Q: What does HSE06 hybrid DFT give for Sc₄C₃(110) surface (I-43d, #220) (outermost layer half a layer of C, subsurface C and Sc, from the bulk band edges)?
A: The surface electron affinity is 2.66 eV.